HSE predicts that CaTeO3 in P21 has a calculated E_g (direct) of 4.14 eV and a calculated band-gap energy (incl. SOC) of 4.14 eV. r2SCAN+rVV10 shifted to the HSE06 gap gives Ag2PoI4 in I4/m a long-wavelength refractive index of 2.55, a high-frequency dielectric constant of 6.50, a refractive index n (λ = 589 nm) of 2.84, a birefringence in the long-wavelength limit of 0.531, a birefringence (λ = 589 nm) of 0.772 and a direct optical absorption onset E_onset at 1 μm⁻¹ of 2.53 eV. r²SCAN predicts that ZrAuZn in P63/mmc has a bare conduction-electron plasma energy E_p of 5.36 eV, a minimum unscreened plasma energy over polarizations of 3.57 eV, a lowest volume plasmon energy E_p of 14.16 eV, a localized surface plasmon resonance quality factor −ε_1/ε_2 at 633 nm of 0.10, a solar absorptance of an opaque sample of 38 % and a light transmittance τ_v of a 10 nm layer of 22 %. r²SCAN predicts that amorphous yttrium hafnium titanium oxide (Hf/(Y+Hf+Ti) = 0.09, Ti/(Y+Hf+Ti) = 0.07) (remark: a learned potential made the glass) has a static dielectric constant of 19.836. r2SCAN+rVV10 predicts that LaAuS2 in Pnnm has a stiffness coefficient c44 of 22.8 GPa, a stiffness coefficient c55 of 11.0 GPa and a stiffness coefficient c66 of 45.7 GPa. r²SCAN predicts that La3In2Al4 in C2/m has a 5d-projected local density of states at the Fermi level per eV per lanthanum atom of 0.91, a 4f-projected local density of states at the Fermi level per eV per lanthanum atom of 0.056, a 5s-projected local density of states at the Fermi level per eV per indium atom of 0.011, a 5p-projected local density of states at the Fermi level per eV per indium atom of 0.20 and a 3p-projected local density of states at the Fermi level per eV per aluminum atom of 0.25. r²SCAN predicts that CrTa6C3S6 in C2/m has a main component V_zz of the EFG tensor at Cr of -0.65 ×10²¹ V/m², an EFG asymmetry (Cr) of 0.46, an unsigned quadrupole coupling constant (QCC) of Cr of 2.36 MHz and a highest pure quadrupole resonance frequency of chromium of 1.22 MHz. r²SCAN gives La2CuTiS5 in Cmc21 a formation energy from the elements of -1.91 eV per atom. r2SCAN+rVV10 gives a film of cubic scandium nitride (100) on tetragonal Zr3GeO8(001) a work of interfacial separation of 1.54 J/m², a closest atomic contact across the interface of 2.04 angstrom and an interfacial dipole of -1.63 eV. r²SCAN gives Ti3Nb3Sn2 in Pmm2 a formation energy from the elements of -0.27 eV per atom. r²SCAN predicts that Ba3Mg4Si4 in Immm has a K_0 of 46 GPa. r2SCAN+rVV10 predicts that Y3CTe2 in C2/c has a bare plasma frequency ω_pl of 2.90 eV, a v_F,rms of 4.61 ×10⁵ m/s, a resistivity–mean free path product (ρλ) of 28.3 ×10⁻¹⁶ Ω m², a lowest plasma frequency ω_p of 2.04 eV, a largest intraband plasma frequency of 3.31 eV and a resistivity scaling figure of merit ρλ for the best axis of 22.1 ×10⁻¹⁶ Ω m². HSE gives terbium replacing magnesium in MgBeSi2P4 in I-4 (remark: 4f levels left out) a (1+/0) donor level above the valence band of 1.93 eV and a (1+/0) donor level below the conduction band of 0.05 eV. r²SCAN predicts that YScSi2O7 in C2 has a highest polar LO phonon frequency of 1128 cm-1. SevenNet-l3i5 (machine-learned potential) gives Mn3P in I-4 (+1.6% [001] uniaxial strain) an energy difference ΔE with respect to the unstrained lattice of 1.114 meV atom⁻¹ and a uniaxial stress (+ tensile, − compressive) of 2.149 GPa. HSE predicts that a pair made of the nitrogen vacancy and hafnium replacing silicon in β-silicon nitride (remark: some electrons of Hf_Si(-2) may be the host's own) has a pair binding energy (positive = bound) for n-type limit, E_F = E_c of 0.72 eV. r²SCAN gives ordered Ga0.75Al0.25As0.75Sb0.25 in R3m a lowest Γ-point phonon frequency excluding acoustic modes (imaginary reported as negative) of 45.02 cm-1. HSE gives a pair made of the oxygen vacancy and tungsten replacing hafnium in m-hafnium oxide a pair binding energy (positive = bound) for Fermi level at the host's own trapped hole's level of -0.73 eV, a pair binding energy (positive = bound) for E_F = E_v + E_g/2 of -0.17 eV and a pair binding energy (positive = bound) for neutral pair from neutral constituents of 0.83 eV. r2SCAN+rVV10 predicts that Y6PtTe3S2 in C2/m has a stiffness coefficient c44 of 53.3 GPa, a stiffness coefficient c55 of 53.1 GPa, a stiffness coefficient c66 of 42.4 GPa, a stiffness coefficient c15 of -18.7 GPa, a stiffness coefficient c25 of 17.5 GPa and a stiffness coefficient c35 of -2.3 GPa. r2SCAN+rVV10 shifted to the HSE06 gap gives Tl3LaSm2Te6 in C2/m a long-wavelength refractive index of 2.94, a high-frequency dielectric constant of 8.67, a refractive index n (λ = 589 nm) of 3.40, a birefringence in the long-wavelength limit of 0.025, a birefringence (λ = 589 nm) of 0.016 and a direct optical absorption onset E_onset at 1 μm⁻¹ of 2.35 eV. r²SCAN predicts that SrPb in Cmcm (remark: metallic, and in good metals electrons carry most of the heat) has a Pugh ratio (K/G) of 1.64, a longitudinal acoustic velocity of 2.92 km s⁻¹, a S-wave velocity V_S of 1.69 km s⁻¹, an average sound speed v_avg of 1.88 km s⁻¹, a Debye characteristic temperature of 169 K and an amorphous limit of the lattice thermal conductivity of 0.32 W/(m K). r2SCAN+rVV10 predicts that La4BiPTe2 in P2/m has an imaginary part of the interband dielectric function at 0.5 eV of 12, an imaginary part of the interband dielectric function at 0.75 eV of 8.9, an imaginary part of the interband dielectric function at 1 eV of 4.8, an imaginary part of the interband dielectric function at 1.25 eV of 2.2, an imaginary part of the interband dielectric function at 1.5 eV of 1.5 and an imaginary part of the interband dielectric function at 2 eV of 4.6. HSE gives tin replacing antimony in half-Heusler ScNiSb a (0/1-) acceptor level above the valence band of 0.02 eV and a (0/1-) acceptor level below the conduction band of 0.37 eV. r²SCAN gives HfVMn in Amm2 a hafnium 5d occupation number per atom of 3.2, an occupied Hf 5d band center relative to the Fermi level of -1.62 eV, a vanadium 3d occupation number per atom of 4.0, an occupied V 3d band center relative to the Fermi level of -1.33 eV, a manganese 3d occupation number per atom of 5.8 and an occupied Mn 3d band center relative to the Fermi level of -2.16 eV. r2SCAN+rVV10 gives a film of tetragonal molybdenum disilicide (110) on monoclinic gallium(III) selenide (010) a closest atomic contact across the interface of 2.44 angstrom and an interfacial dipole of -0.525 eV. r2SCAN+rVV10 gives nickel(111) bonded to Sr-ended strontium hafnate (010) (orthorhombic perovskite type) an interlayer distance at the interface of 2.37 angstrom. r²SCAN predicts that La2YZnO in P4/mmm has a bare conduction-electron plasma energy E_p of 4.09 eV, a minimum unscreened plasma energy over polarizations of 4.00 eV, a lowest volume plasmon energy E_p of 8.25 eV, a localized surface plasmon resonance quality factor −ε_1/ε_2 at 633 nm of 0.29, a solar absorptance of an opaque sample of 40 % and a light transmittance τ_v of a 10 nm layer of 25 %. r²SCAN gives MgMn2Au8 in C2/m a N(E_F) including spin-orbit coupling of 0.30 per eV per atom. r2SCAN with HSE06 band edges predicts that magnesium replacing neodymium in Ruddlesden–Popper Nd2Ti2O5S2 (remark: further charges may be stable; 4f levels left out) has a (0/1-) acceptor level above the valence band of 0.28 eV and a (0/1-) acceptor level below the conduction band of 1.75 eV. r2SCAN+rVV10 predicts that potassium metaantimonate in R-3 has a r2SCAN phonon thermal conductivity in the a direction at 300 K from Boltzmann transport theory of 8.55 W/(m K), a b-axis lattice thermal conductivity at 300 K from the Boltzmann transport equation with r2SCAN of 8.55 W/(m K), a r2SCAN BTE lattice thermal conductivity along c at 300 K of 3.10 W/(m K), a MFP below which phonons contribute 50% of κ_lat at 300 K (r²SCAN, BTE) of 38.6 nm, a κ_L (avg., isotopically pure, 300 K, r2SCAN-BTE) of 6.76 W/(m K) and a four-phonon (4ph) share of scattering among the phonons responsible for heat transport at 300 K from the Peierls–Boltzmann equation in r2SCAN of 5.1 %. r2SCAN, for the best-conducting or the mean polarisation gives ThCu3 in P63/mmc (remark: above a zero of ε1 at 0.63 eV that is too damped to count) a lowest plasmon energy for the most conductive or the average polarisation of 13.05 eV. r2SCAN+rVV10 with HSE06 band edges gives the cadmium vacancy in C12H12CdCl2N2O2 in P-1 (remark: further charges may be stable) a (2+/1+) double donor level above the valence band of 0.86 eV, a (2+/1+) double donor level below the conduction band of 2.78 eV, a (1+/0) donor level above the valence band of 1.06 eV, a (1+/0) donor level below the conduction band of 2.59 eV, a (0/2-) transition level above the valence band of 2.22 eV and a (0/2-) transition level below the conduction band of 1.42 eV.